Formula  Symmetry  Case  Theory  Remark  Result
Mn₂AlSi  I4/mmm  -  DFT (r2SCAN)  -  principal EFG component Vzz at the Mn site 4.96 ×10²¹ V/m²; EFG asymmetry parameter η at the Mn site 0.00; absolute value of eQV_zz/h at the manganese nucleus 39.6 MHz; highest nuclear quadrupole resonance frequency of manganese 11.9 MHz; principal EFG component Vzz at the Al site -2.04 ×10²¹ V/m²; EFG asymmetry parameter η at the Al site 0.00
Ag(001) on Ta2O5(100) (B-type pentoxide structure)  -  -  r2SCAN+rVV10  -  equilibrium interface separation deq 2.26 Å
Rb₃LaU₂S₆  C2/m  -  r2SCAN+rVV10  -  E_f -1.90 eV per atom
Sc₄C₃  I4̄3d  holes in the valence band  r2SCAN+SOC  The undoped crystal's own electrons and holes change the coefficient by 10 μV/K or more up to 10¹⁸ per cm³ at 600 K and up to 10¹⁹ at 900 K, and the second set's often at heavier doping and lower temperature too. Those values hang on the gap, and on giving electrons and holes the same relaxation time. r2SCAN usually makes a gap too narrow. HSE06 gives these bands a gap of 1.01 eV  Seebeck coefficient at 900 K and a carrier concentration of 1e+18 cm⁻³ 295 μV K⁻¹; Seebeck coefficient at 900 K and a carrier concentration of 1e+19 cm⁻³ 330 μV K⁻¹; Seebeck coefficient at 900 K and a carrier concentration of 1e+20 cm⁻³ 177 μV K⁻¹; Seebeck coefficient at 900 K and a carrier concentration of 1e+21 cm⁻³ 61 μV K⁻¹
Sr5Pt3  P4/ncc  -  DFT (r2SCAN)  -  mean atoms-in-molecules (AIM) basin volume for Sr 21.9 Å³; mean atoms-in-molecules (AIM) basin volume for Pt 44.5 Å³
AgSn₂InTe₄  P2/m  neutral silver monovacancy, supercell size: 32 atoms, reference: pure elements  rev-vdW-DF2  doubtful: it includes the strain energy of another functional's geometry  formation energy 0.28 eV
TiAl (001) [P4/mmm]/Cu₂MgSiSe₄ (110) [Pmn2₁] Schottky contact  -  -  r2SCAN+rVV10 with HSE06 band edges  this method failed a lab check: a barrier's change between two metals on one substrate  electron barrier height 1.09 eV; hole barrier height 1.02 eV
SmCrS₃  Pnma  T/K = 300  DFT (r2SCAN)  -  median vg (heat carriers, highest-κ direction) 2.0 km s⁻¹; median τph (heat carriers, highest-κ direction) 6.2 ps